SCAN+rVV10 predicts that TiGe (space group Cmmm) has a volume of the conventional unit cell of 62.59 Å³, a number of formula units Z of 2 and a volume per atom of 15.65 Å³.